compound & space group & theory & result \\
\hline
GaAl$_3$P$_2$Sb$_2$ & No. 115 & DFT-r2SCAN & volume of the conventional unit cell 196.2 Å³; number of atoms in the cell 8 \\
Ti$_3$NbSi$_8$ (titanium niobium silicide) & No. 8 & DFT-r2SCAN & volume of the conventional unit cell 344.2 Å³; number of atoms in the cell 24; volume per atom 14.34 Å³ \\
eta-Hf$_3$N$_2$ & - & SevenNet-l3i5 (machine-learned potential) & volume of the conventional unit cell (hexagonal axes, 15 atoms) 209.8 Å³ \\
TiV5Cr2 & I4/mmm & DFT-PBEsol & volume of the conventional unit cell (16 atoms) 204.5 Å³ \\
TaZr2GeO8 & P-4m2 & MACE-MPA-0 (machine-learned potential) & volume of the conventional unit cell 134.6 Å³; number of atoms in the cell 12; volume per atom 11.21 Å³ \\
alpha-calcium fluoride & - & RPBE & volume of the conventional unit cell 176.7 Å³; number of formula units Z 4 \\
BaPbTi2O6 & Amm2 & DFT-PBEsol & volume of the conventional unit cell (20 atoms) 251.9 Å³ \\
B2 barium sulfide & - & PET-OMAD-S (machine-learned potential) & volume of the conventional unit cell (Z = 1) 54.19 Å³ \\
KSnCl$_2$F & No. 11 & r2SCAN+rVV10 & volume of the conventional unit cell 240.9 Å³; number of atoms in the cell 10; volume per atom 24.09 Å³ \\
Si$_6$GeC$_3$Sn$_2$ & No. 8 & PET-OMat-S (machine-learned potential) & volume of the conventional unit cell (24 atoms) 423.1 Å³; volume per atom 17.63 Å³ \\
Ni-Au-Ag-Sn compound Ni$_4$Au$_3$Ag$_2$Sn$_3$ & No. 164 & DFT-PBEsol & volume of the conventional unit cell 187.4 Å³; number of atoms in the cell 12; volume per atom 15.62 Å³ \\
Cu$_2$InGaO$_4$ (copper indium gallium oxide) & No. 164 & AM05+U & volume of the conventional unit cell 98.53 Å³; number of formula units Z 1 \\